First-principles data

* Cd3BeTe4 in I-42m, no. 121: r2SCAN+rVV10 bulk modulus 47 GPa
* ScTi2Zn6 in P6/mmm, no. 191: PET-OMat-S (machine-learned potential) bulk modulus 91 GPa
* Co2MnAl in P4/mmm, no. 123: DFT-r2SCAN bulk modulus 171 GPa
* MnFeRhSi in F-43m: DFT-r2SCAN bulk modulus 184 GPa